r²SCAN+rVV10 run on CuAsO4 (space group C2/m, no. 12) finished: single-crystal elastic constant C11 = 81.9 GPa, single-crystal elastic constant C12 = 47.4 GPa, single-crystal elastic constant C13 = 55.6 GPa, single-crystal elastic constant C22 = 532 GPa, single-crystal elastic constant C23 = 51.4 GPa, single-crystal elastic constant C33 = 142 GPa
r²SCAN+rVV10 run on Na3SmBr6 (space group R-3, no. 148) finished: single-crystal elastic constant C11 = 25.7 GPa, single-crystal elastic constant C12 = 10.6 GPa, single-crystal elastic constant C13 = 16.8 GPa, single-crystal elastic constant C33 = 38.3 GPa, single-crystal elastic constant C44 = 11.7 GPa, single-crystal elastic constant C14 = -0.6 GPa
r2SCAN run on Sr8In2Ge (space group C2/m, no. 12) finished: single-crystal elastic constant C44 = 19.3 GPa, single-crystal elastic constant C55 = 9.6 GPa, single-crystal elastic constant C66 = 18.7 GPa, single-crystal elastic constant C15 = -6.1 GPa, single-crystal elastic constant C25 = 1.2 GPa, single-crystal elastic constant C35 = -1.3 GPa
r2SCAN run on Cu2NiTi3S8 (space group R-3m, no. 166) finished: single-crystal elastic constant C11 = 159 GPa, single-crystal elastic constant C12 = 66.8 GPa, single-crystal elastic constant C13 = 64.3 GPa, single-crystal elastic constant C33 = 162 GPa, single-crystal elastic constant C44 = 29.2 GPa, single-crystal elastic constant C14 = 5.1 GPa
r2SCAN run on La4AgAl (space group P21/m, no. 11) finished: single-crystal elastic constant C55 = 7.4 GPa, single-crystal elastic constant C66 = 19.0 GPa, single-crystal elastic constant C15 = 9.1 GPa, single-crystal elastic constant C35 = -4.8 GPa
r2SCAN run on La2PdPtGe4 (space group Amm2, no. 38) finished: single-crystal elastic constant C11 = 165 GPa, single-crystal elastic constant C12 = 58.7 GPa, single-crystal elastic constant C13 = 80.6 GPa, single-crystal elastic constant C22 = 145 GPa, single-crystal elastic constant C23 = 80.2 GPa, single-crystal elastic constant C33 = 169 GPa
r²SCAN+rVV10 and r²SCAN run on SnI2O6F2 (space group P21, no. 4) finished: single-crystal elastic constant C46 = 1.5 GPa
r2SCAN run on Ni4PdZn5 (space group P4/mmm, no. 123) (remark: elastically unstable) finished: single-crystal elastic constant C11 = 161 GPa, single-crystal elastic constant C12 = 196 GPa, single-crystal elastic constant C13 = 147 GPa, single-crystal elastic constant C33 = 220 GPa, single-crystal elastic constant C44 = 107 GPa, single-crystal elastic constant C66 = 119 GPa
r²SCAN+U run on CaNiSnO(PO4)2 (space group Pnma, no. 62) finished: single-crystal elastic constant C11 = 194 GPa, single-crystal elastic constant C12 = 75.8 GPa, single-crystal elastic constant C13 = 58.3 GPa, single-crystal elastic constant C22 = 221 GPa, single-crystal elastic constant C23 = 39.4 GPa, single-crystal elastic constant C33 = 67.1 GPa
r2SCAN run on Zr7Co2Pt2 (space group Imm2) finished: single-crystal elastic constant C44 = 25.2 GPa, single-crystal elastic constant C55 = 26.8 GPa, single-crystal elastic constant C66 = 44.2 GPa
r²SCAN+U run on Ba2LaFe2O7 (space group I4/mmm, no. 139) finished: single-crystal elastic constant C11 = 222 GPa, single-crystal elastic constant C12 = 99.4 GPa, single-crystal elastic constant C13 = 84.8 GPa, single-crystal elastic constant C33 = 206 GPa, single-crystal elastic constant C44 = 55.0 GPa, single-crystal elastic constant C66 = 92.9 GPa
r2SCAN run on Ta2Zn3Al3 (space group Pmmm, no. 47) finished: single-crystal elastic constant C11 = 256 GPa, single-crystal elastic constant C12 = 93.4 GPa, single-crystal elastic constant C13 = 81.3 GPa, single-crystal elastic constant C22 = 247 GPa, single-crystal elastic constant C23 = 85.1 GPa, single-crystal elastic constant C33 = 262 GPa
r2SCAN run on SrZnO2 (space group I-42d) (remark: elastically unstable) finished: single-crystal elastic constant C11 = 232 GPa, single-crystal elastic constant C12 = 95.0 GPa, single-crystal elastic constant C13 = 70.6 GPa, single-crystal elastic constant C33 = 78.7 GPa, single-crystal elastic constant C44 = 30.8 GPa, single-crystal elastic constant C66 = -35.7 GPa
r2SCAN run on Sr2Pt2ZnAl (space group Ibam) finished: single-crystal elastic constant C44 = 31.2 GPa, single-crystal elastic constant C55 = 32.2 GPa, single-crystal elastic constant C66 = 31.6 GPa
r²SCAN+rVV10 run on C22H16N2O14 (space group P-1) finished: single-crystal elastic constant C45 = -1.7 GPa, single-crystal elastic constant C46 = -1.7 GPa, single-crystal elastic constant C56 = -2.4 GPa
r2SCAN run on Ba3In2O5Te (space group P4/mmm) finished: single-crystal elastic constant C11 = 147 GPa, single-crystal elastic constant C12 = 86.1 GPa, single-crystal elastic constant C13 = 45.6 GPa, single-crystal elastic constant C33 = 87.0 GPa, single-crystal elastic constant C44 = 38.8 GPa, single-crystal elastic constant C66 = 64.0 GPa